Computed values

CoNi2Al3 (space group Cmmm); PET-OMat-S (machine-learned potential); conventional cell volume: 142.9 Å³; number of atoms in the cell: 12
cotunnite-type CaH2 (space group Pnma); PET-OMAD-S (machine-learned potential); volume of the unit cell (12 atoms): 136.6 Å³
Ti₂CO (space group No. 160); r2SCAN+D3(BJ); volume of the unit cell (hexagonal axes, 12 atoms): 118.8 Å³; volume per atom: 9.902 Å³
NaNCO (space group Cmcm); HSE06+D3(BJ); conventional cell volume: 222.2 Å³; number of atoms in the cell: 16
Al2ScInN4 (space group R-3m); PET-MAD-S 1.6 (machine-learned potential); unit cell volume (hexagonal axes, 24 atoms): 241.7 Å³
NiPd₂Te₂ (space group No. 72); PET-OMat-S (machine-learned potential); cell volume (20 atoms): 376.2 Å³; volume per atom: 18.81 Å³
Ge3O4 (space group Pbam); DFT (r2SCAN); cell volume V (14 atoms): 181.1 Å³
Ta₂TiSi₂C₅ (space group No. 156); hybrid DFT (HSE06); unit cell volume (10 atoms): 122.9 Å³; volume per atom: 12.29 Å³
Ti₂PbSnO₆ (space group No. 107); DFT (r2SCAN); cell volume V (20 atoms): 265.7 Å³
AgBi2F11 (space group Ibam); DFT (r2SCAN); conventional cell volume (56 atoms): 878.6 Å³; volume per atom: 15.69 Å³
CuRuSc₂ (space group No. 225); DFT (r2SCAN); unit cell volume (Z = 4): 265.9 Å³
PbIn₂C (space group No. 194); r2SCAN+SOC; conventional cell volume: 167.9 Å³; number of atoms in the cell: 8; volume per atom: 20.99 Å³
ThCe₄O₉ (space group No. 82); r2SCAN+U; cell volume (Z = 2): 426.7 Å³
FeSi₂ (space group No. 191); r2SCAN+rVV10; unit cell volume: 38.77 Å³; number of atoms in the cell: 3; volume per atom: 12.92 Å³
CoIr₂Zr (space group No. 12); PET-OMat-S (machine-learned potential); volume of the unit cell (8 atoms): 118.8 Å³
AgRaSCl (space group No. 129); DFT (r2SCAN); volume of the conventional unit cell: 214.4 Å³; number of atoms in the cell: 8
Sc3ZrPd2 (space group P4/mmm); MACE-MPA-0 (machine-learned potential); volume of the conventional unit cell: 118.4 Å³; number of formula units Z: 1
W₂NbTaS₈ (space group No. 187); rev-vdW-DF2; cell volume V: 223.9 Å³; number of formula units Z: 1
AlRb₂H₅ (space group No. 123); PET-OMAD-S (machine-learned potential); volume of the unit cell (8 atoms): 134.6 Å³
Ga₃Zr₅HfN₃ (space group No. 8); r2SCAN+rVV10+SOC; unit cell volume: 381.4 Å³; number of formula units Z: 2
NaAcSiSe4 (space group Ama2); DFT (r2SCAN); unit cell volume: 779.5 Å³; number of formula units Z: 4
WMnMg₂O₆ (space group No. 2); r2SCAN+U; conventional cell volume: 225.4 Å³; number of formula units Z: 2
Zn₄BeSe₄Te (space group No. 8); DFT (r2SCAN); volume of the conventional unit cell: 451.9 Å³; number of formula units Z: 2; volume per atom: 22.59 Å³
beta-ZrSi (space group No. 63); DFT (PBEsol); volume of the unit cell (Z = 4): 138.1 Å³; volume per atom: 17.27 Å³
RbCsTe (space group No. 129); DFT (r2SCAN); conventional cell volume (6 atoms): 335.5 Å³
AgPdPt₂Mg₄ (space group No. 166); SOGGA11; volume of the unit cell (hexagonal axes, 24 atoms): 400.1 Å³; volume per atom: 16.67 Å³
PbP (space group No. 164); rev-vdW-DF2; unit-cell volume: 97.75 Å³; number of atoms in the cell: 4; volume per atom: 24.44 Å³
BaSe₂Te (space group No. 113); hybrid DFT (HSE06); cell volume V: 240.3 Å³; number of formula units Z: 2
PbPd₅Sb (space group No. 123); MS2; cell volume V: 122.0 Å³; number of atoms in the cell: 7; volume per atom: 17.42 Å³
HfS₂ (space group No. 186); rVV10; conventional cell volume (6 atoms): 137.5 Å³; volume per atom: 22.92 Å³
In₄As₃P (space group No. 215); DFT (PBE); unit cell volume: 230.5 Å³; number of formula units Z: 1
Zn₂AgCd (space group No. 225); PET-OMat-S (machine-learned potential); cell volume (Z = 4): 274.8 Å³; volume per atom: 17.17 Å³